First-principles data

formula & symmetry & theory & result \\
\hline
BaCeS3 & Pnma & r2SCAN+rVV10 & unit cell volume 564.8 Å³; number of atoms in the cell 20 \\
rubidium hexafluoroantimonate & R-3 & DFT (r2SCAN) & unit cell volume (hexagonal axes, 24 atoms) 565.6 Å³ \\
HZO & P-4m2 & PBE+U & unit cell volume (6 atoms) 68.83 Å³; volume per atom 11.47 Å³ \\
YGaN2 & P3m1 & DFT-PBEsol & unit cell volume (4 atoms) 58.44 Å³ \\